Calculated properties

formula & space group & system & functional & result \\
\hline
ThAgAsO & P4/nmm & - & r²SCAN shifted to the HSE06 gap & refractive index at long wavelengths 3.59; electronic permittivity 12.9; refractive index at 589 nm 4.27; birefringence at long wavelengths 0.279; birefringence at 589 nm 0.220; onset of direct absorption at 1 per μm 0.72 eV \\
Ag-Zn-Ga compound AgZn$_2$Ga & P4/mmm & (110) face, 9.6 Å thick film & r²SCAN+D4+SOC & surface energy 0.62 J/m² \\
CsPbTeF & P-6m2 & - & r²SCAN & formation energy -1.59 eV per atom \\
Sc2Pt7Al12 & P-6 & - & r²SCAN & mean Bader basin volume (Sc) 11.7 Å³; mean Bader basin volume (Pt) 34.1 Å³; mean Bader basin volume (Al) 6.7 Å³ \\